r2SCAN run on Ba8PdPtAg2 (P2/m) finished: energy above the convex hull = 30 meV per atom, cohesion energy = 3.02 eV atom⁻¹, N(EF) = 0.62 per eV per atom, γ_band = 17.6 mJ/(mol K²), D_calc = 4.66 g cm⁻³, formation energy with SOC = -0.357 eV atom⁻¹
r2SCAN run on SrGa3 (P6_3/mmc) finished: energy above the convex hull = 121 meV per atom, cohesion energy = 2.98 eV atom⁻¹, N(EF) = 0.48 per eV per atom, γ_band = 4.52 mJ/(mol K²), D_calc = 5.30 g cm⁻³
r2SCAN run on Sc4Zn2Al5 (P2/m) finished: energy above the convex hull = 91 meV per atom, cohesion energy = 3.77 eV atom⁻¹, N(EF) = 0.64 per eV per atom, γ_band = 16.5 mJ/(mol K²), D_calc = 3.65 g cm⁻³
r2SCAN run on Ti3V3Pt2 (Pmm2) finished: energy above the convex hull = 6 meV per atom, cohesion energy = 5.53 eV atom⁻¹, N(EF) = 0.54 per eV per atom, γ_band = 10.24 mJ/(mol K²), D_calc = 9.67 g cm⁻³, formation energy with SOC = -0.613 eV atom⁻¹
r2SCAN run on Ru2TiAl (P4/mmm) finished: energy above the convex hull = 0.0 meV per atom, cohesion energy = 6.04 eV atom⁻¹, N(EF) = 0.58 per eV per atom, γ_band = 5.44 mJ/(mol K²), D_calc = 8.33 g cm⁻³
r2SCAN run on NiRhZnAl (F-43m) finished: energy above the convex hull = 66 meV per atom, cohesion energy = 4.43 eV atom⁻¹, N(EF) = 0.45 per eV per atom, γ_band = 4.24 mJ/(mol K²), D_calc = 8.42 g cm⁻³
r2SCAN run on Cu2Ag5Au5 (C2/m) finished: energy above the convex hull = 51 meV per atom, cohesion energy = 3.29 eV atom⁻¹, N(EF) = 0.24 per eV per atom, γ_band = 6.8 mJ/(mol K²), D_calc = 13.86 g cm⁻³, formation energy with SOC = -0.019 eV atom⁻¹
r2SCAN run on BaGa(PO4)2 (P-3) finished: energy above the convex hull = 84 meV per atom, cohesion energy = 5.32 eV atom⁻¹, N(EF) = 0.42 per eV per atom, γ_band = 12.0 mJ/(mol K²), D_calc = 4.15 g cm⁻³
r2SCAN run on Sc4MgRh2 (R-3m) finished: energy above the convex hull = 75 meV per atom, cohesion energy = 4.66 eV atom⁻¹, N(EF) = 0.76 per eV per atom, γ_band = 12.60 mJ/(mol K²), D_calc = 4.87 g cm⁻³
r2SCAN run on Ca3Ac2Sb3O14 (C2/m) finished: energy above the convex hull = 44 meV per atom, cohesion energy = 5.34 eV atom⁻¹, N(EF) = 0.23 per eV per atom, γ_band = 11.9 mJ/(mol K²), D_calc = 6.23 g cm⁻³, formation energy with SOC = -2.579 eV atom⁻¹
r²SCAN+rVV10 run on TaRuS4 (Pmn2_1) finished: energy above the convex hull = 85 meV per atom, cohesion energy = 5.45 eV atom⁻¹, N(EF) = 0.18 per eV per atom, γ_band = 2.52 mJ/(mol K²), D_calc = 6.00 g cm⁻³, formation energy with SOC = -0.887 eV atom⁻¹
r2SCAN run on TiNi5Al4 (P4/mmm) finished: energy above the convex hull = 45 meV per atom, cohesion energy = 4.85 eV atom⁻¹, N(EF) = 0.60 per eV per atom, γ_band = 14.2 mJ/(mol K²), D_calc = 6.19 g cm⁻³
r2SCAN run on Ta3Cr (Immm) finished: energy above the convex hull = 96 meV per atom, cohesion energy = 6.75 eV atom⁻¹, N(EF) = 0.91 per eV per atom, γ_band = 8.64 mJ/(mol K²), D_calc = 15.03 g cm⁻³, formation energy with SOC = 0.079 eV atom⁻¹
r2SCAN run on Y6Fe2Au (Immm) finished: energy above the convex hull = 90 meV per atom, cohesion energy = 4.32 eV atom⁻¹, N(EF) = 0.85 per eV per atom, γ_band = 18.00 mJ/(mol K²), D_calc = 6.15 g cm⁻³, formation energy with SOC = -0.161 eV atom⁻¹
r2SCAN run on TiNbCu2Sn4 (P4mm) finished: energy above the convex hull = 71 meV per atom, cohesion energy = 4.06 eV atom⁻¹, N(EF) = 0.30 per eV per atom, γ_band = 5.68 mJ/(mol K²), D_calc = 8.26 g cm⁻³, formation energy with SOC = -0.066 eV atom⁻¹
r2SCAN run on MgRuPdSn (F-43m) finished: energy above the convex hull = 38 meV per atom, cohesion energy = 4.24 eV atom⁻¹, N(EF) = 0.41 per eV per atom, γ_band = 3.84 mJ/(mol K²), D_calc = 9.13 g cm⁻³, formation energy with SOC = -0.394 eV atom⁻¹